Task: estimate the a dielectric-dependent hybrid + SOC result for the CaSnO$_{3}$/PbHfO$_{3}$ heterojunction grown on NdScO$_{3}$(001) (remark: this method failed a lab check: barrier for electrons).
Answer: conduction band offset (PbHfO$_{3}$ relative to CaSnO$_{3}$) -0.123 eV

Task: estimate the r2SCAN+rVV10 result for Ta$_{3}$WTe$_{2}$S$_{6}$ [No. 44].
Answer: reflectance at a wavelength of 450 nm 33 %, reflectance at a wavelength of 550 nm 32 %, reflectance at a wavelength of 633 nm 28 % and reflectance at a wavelength of 650 nm 28 %

Q: What does r2SCAN+rVV10 give for AlHTe [No. 1]?
A: The electron effective mass at 2° from the a axis is 0.39 mₑ, the electron effective mass at 2° from the normal to the ac plane is 0.47 mₑ and the electron mass parallel to the c-axis is 4.6 mₑ.

Q: What does r²SCAN give for Sr$_{3}$Ta$_{2}$O$_{8}$ [No. 15]?
A: The average frequency weighted by the Sr partial VDOS is 152 cm-1, the average frequency weighted by the Ta partial VDOS is 182 cm-1 and the average frequency weighted by the O partial VDOS is 436 cm-1.

Q: What does HISS give for ScAu5 [P-62m]?
A: The K$_{0}$ is 136 GPa.

Task: estimate the r²SCAN result for Fr$_{2}$OsF$_{6}$ [No. 164].
Answer: closest Os–F contact distance 1.95 Å and closest Fr–F contact distance 3.23 Å

Q: What does r2SCAN+rVV10 give for AgBi$_{2}$SbO$_{6}$ [No. 2]?
A: The magnetic moment per atom is 0.00 Bohr magnetons per atom.

Task: estimate the r²SCAN result for the 119Sn Mössbauer effect in LaScAg$_{2}$Sn$_{2}$ [No. 156].
Answer: mean IS (vs. CaSnO$_{3}$ or SnO$_{2}$) 1.74 mm/s